Simulation summary

| formula | space group | functional | remark | result |
|---|---|---|---|---|
| Al2 Au2 Hf1 Zr1 | P-62m | DFT-PBEsol | - | conventional cell volume (18 atoms) 326.2 Å³ |
| Se2S | C2/m | r2SCAN+rVV10 | - | conventional cell volume (6 atoms) 143.0 Å³ |
| Li1 S8 V4 | C2/m | DFT (r2SCAN) | - | conventional cell volume 473.7 Å³; number of atoms in the cell 26 |
| Al2 Co1 Ni3 | P2/m | HISS | doubtful: it relaxed to a cell whose proportions differ from the given one's by over 8% | conventional cell volume (Z = 1) 70.81 Å³ |
| GaAlAs2 | R3m | SCAN+rVV10 | - | conventional cell volume (hexagonal axes) 543.6 Å³; number of formula units Z 6 |
| Co1 Fe6 Rh1 | Cmmm | DFT (r2SCAN) | - | conventional cell volume 193.0 Å³; number of formula units Z 2 |
| CdZn7S6Te2 | P3m1 | DFT-PBEsol | - | conventional cell volume 351.6 Å³; number of formula units Z 1 |
| As1 Co1 O4 | I41md | r2SCAN+U | - | conventional cell volume (24 atoms) 214.6 Å³; volume per atom 8.940 Å³ |
| Au2 Cd1 Y2 | P4/mbm | DFT (r2SCAN) | - | conventional cell volume 233.4 Å³; number of formula units Z 2; volume per atom 23.34 Å³ |
| Ba2 Bi2 O5 | Pnma | DFT (r2SCAN) | - | conventional cell volume (36 atoms) 775.4 Å³; volume per atom 21.54 Å³ |
| Al3 Cu1 Ni1 | P3m1 | DFT-PBEsol | - | conventional cell volume 69.81 Å³; number of formula units Z 1; volume per atom 13.96 Å³ |
| B2 Ga2 In1 P5 | Cm | DFT (r2SCAN) | - | conventional cell volume (Z = 2) 347.1 Å³ |
| Al1 In5 N6 | Cm | DFT-PBE | - | conventional cell volume (24 atoms) 369.8 Å³ |
| Na1 O2 Rb1 Zn1 | C2/m | DFT (r2SCAN) | - | conventional cell volume 314.5 Å³; number of atoms in the cell 20 |
| As2 Li1 Ti6 | P-62m | hybrid DFT (HSE06) | - | conventional cell volume (9 atoms) 139.9 Å³; volume per atom 15.54 Å³ |
| Mg1 Na1 P1 | P4/nmm | r2SCAN+rVV10 | - | conventional cell volume (Z = 2) 126.5 Å³ |
| Br1 Cd1 Sb1 Sr1 | P-3m1 | HSE06+D3 | - | conventional cell volume 250.6 Å³; number of formula units Z 2; volume per atom 31.33 Å³ |
| Ge1 Ti1 | R-3m | PET-MAD-S 1.6 (machine-learned potential) | - | conventional cell volume (hexagonal axes) 98.34 Å³; number of atoms in the cell 6; volume per atom 16.39 Å³ |
| Hf1 P2 S6 | Fdd2 | PET-MAD-S 1.6 (machine-learned potential) | - | conventional cell volume 1980 Å³; number of formula units Z 8; volume per atom 27.50 Å³ |
| Heusler Pd2HfAl | - | DFT (r2SCAN) | - | conventional cell volume 260.5 Å³; number of formula units Z 4 |
| cubic sodium wolframate | - | rev-vdW-DF2 | - | conventional cell volume (Z = 8) 763.8 Å³ |
| Bi1 Cu1 O4 | Cmmm | HISS | doubtful: it relaxed to a cell whose proportions differ from the given one's by over 8% | conventional cell volume 133.3 Å³; number of formula units Z 2 |
| In6 O12 S1 Sr4 | I-43m | PBEsol+D3(BJ) | - | conventional cell volume (46 atoms) 1008 Å³; volume per atom 21.92 Å³ |
| Mo2 N3 V1 | Cmc21 | DFT (r2SCAN) | - | conventional cell volume (Z = 4) 228.9 Å³; volume per atom 9.537 Å³ |